Calculated properties

compound	space group	functional	logarithmic volume derivative of the magnetic moment	bulk modulus [GPa]
Ni<sub>7</sub>Ir	Fm-3m	r²SCAN	1.00	230